We ran r2SCAN+rVV10 on palladium diselenide (PdSe$_{2}$) [P2$_{1}$/c, monoclinic] and found that its mean on site force constant (Pd) is 170 N/m and its mean on site force constant (Se) is 153 N/m.
We ran DFT (r2SCAN) on magnesium sulfate (MgSO$_{4}$) [Cmcm, orthorhombic] and found that its mean on site force constant (Mg) is 148 N/m, its mean on site force constant (S) is 1296 N/m and its mean on site force constant (O) is 389 N/m.
We ran DFT (r2SCAN) on TaAgTeO$_{6}$ [P$\bar{3}$1c, trigonal] and found that its mean on site force constant (Ag) is 37 N/m, its mean on site force constant (Ta) is 477 N/m, its mean on site force constant (Te) is 709 N/m and its mean on site force constant (O) is 231 N/m.
When AsSeS [P2$_{1}$, monoclinic] is calculated with r2SCAN+rVV10, the mean on site force constant (As) is 163 N/m, the mean on site force constant (Se) is 126 N/m and the mean on site force constant (S) is 119 N/m.
We ran r2SCAN+U on pyroxene CoSrGe$_{2}$O$_{6}$ and found that its mean on site force constant (Sr) is 126 N/m, its mean on site force constant (Co) is 161 N/m, its mean on site force constant (Ge) is 568 N/m and its mean on site force constant (O) is 248 N/m.
We ran DFT (r2SCAN) on PrCo(CN)6 [P63/mmc] and found that its mean on site force constant (Pr) is 224 N/m, its mean on site force constant (Co) is 614 N/m, its mean on site force constant (C) is 757 N/m and its mean on site force constant (N) is 659 N/m.
We ran DFT (r2SCAN) on Ba2Sb2O7 [Imma] and found that its mean on site force constant (Ba) is 124 N/m, its mean on site force constant (Sb) is 504 N/m and its mean on site force constant (O) is 189 N/m.
We ran r2SCAN+U on MnCaSr$_{3}$O$_{6}$ [R$\bar{3}$c, rhombohedral] and found that its mean on site force constant (Sr) is 126 N/m, its mean on site force constant (Ca) is 193 N/m, its mean on site force constant (Mn) is 415 N/m and its mean on site force constant (O) is 153 N/m.
When ordered Mg$_{0.5}$Zn$_{0.5}$Se [P$\bar{4}$m2, tetragonal] is calculated with r2SCAN+rVV10, the mean on site force constant (Mg) is 106 N/m, the mean on site force constant (Zn) is 94 N/m and the mean on site force constant (Se) is 127 N/m.
When CrAg$_{6}$F$_{12}$ [R$\bar{3}$, rhombohedral] is calculated with DFT (r2SCAN), the mean on site force constant (Ag) is 109 N/m, the mean on site force constant (Cr) is 465 N/m and the mean on site force constant (F) is 79 N/m.
When Ru$_{2}$HoBa$_{3}$O$_{9}$ [P6$_{3}$/mmc, hexagonal] is calculated with DFT (r2SCAN), the mean on site force constant (Ba) is 78 N/m, the mean on site force constant (Ho) is 266 N/m, the mean on site force constant (Ru) is 561 N/m and the mean on site force constant (O) is 171 N/m.
We ran DFT (r2SCAN) on Li3Sr2TaN4 [Pnnm] and found that its mean on site force constant (Li) is 75 N/m, its mean on site force constant (Sr) is 109 N/m, its mean on site force constant (Ta) is 645 N/m and its mean on site force constant (N) is 195 N/m.